Computed values

We ran r²SCAN+rVV10 on TaSbO4F2 (Pnma) and found that its unit cell volume (Z = 4) is 464.6 Å³.

When tetragonal K2CdCl2Br2 (I4/mmm, no. 139) is calculated with LDA+U, the cell volume V is 408.2 Å³ and the number of formula units Z is 2.

When tetragonal Ca3Be4P4F2 (I4/mmm, no. 139) is calculated with r2SCAN, the cell volume (Z = 2) is 391.0 Å³.

We ran PBEsol on trigonal MoWN2 (P3m1, no. 156) and found that its cell volume is 119.9 Å³, its number of formula units Z is 3 and its volume per atom is 9.989 Å³.

When cubic MgGa2N2F2 (F-43m, no. 216) is calculated with PBE, the conventional cell volume is 705.6 Å³ and the number of atoms in the cell is 56.

When tetragonal Cr2NbO6 (P42/mnm, no. 136) is calculated with r²SCAN+U, the conventional cell volume is 186.8 Å³ and the number of atoms in the cell is 18.

We ran PBE on Al3GaAs4 (R3m) and found that its volume of the unit cell (hexagonal axes) is 566.3 Å³, its number of formula units Z is 3 and its volume per atom is 23.60 Å³.

We ran SG4 on tetragonal TaAl2Cu (P4/mmm, no. 123) and found that its cell volume is 58.40 Å³ and its number of formula units Z is 1.

When LiCd2GaSe2S2 (Fmm2) is calculated with r2SCAN, the cell volume is 780.5 Å³ and the number of atoms in the cell is 32.

When cubic Ba2BiTaSe6 (Fm-3m, no. 225) is calculated with PBE, the unit cell volume is 1240 Å³, the number of atoms in the cell is 40 and the volume per atom is 31.00 Å³.

We ran r2SCAN on orthorhombic PtPdNi6 (Pmm2, no. 25) and found that its unit cell volume (Z = 1) is 94.77 Å³ and its volume per atom is 11.85 Å³.

We ran r2SCAN on Cd2Ti2SnO8 (C2/m) and found that its cell volume (Z = 2) is 327.0 Å³.

We ran PET-OMat-S (machine-learned potential) on orthorhombic Ni8Zn5HgGe2 (Cmmm, no. 65) and found that its unit cell volume (32 atoms) is 404.6 Å³ and its volume per atom is 12.64 Å³.

We ran PBEsol on orthorhombic Zr4CN3 (Pmmm, no. 47) and found that its cell volume V is 96.24 Å³ and its number of formula units Z is 1.

We ran HSE06 on orthorhombic Y2RhGe (Amm2, no. 38) and found that its unit cell volume is 177.1 Å³ and its number of formula units Z is 2.

We ran r²SCAN+rVV10 on triclinic TlSnSbSe3 (P-1, no. 2) and found that its unit-cell volume (12 atoms) is 331.6 Å³.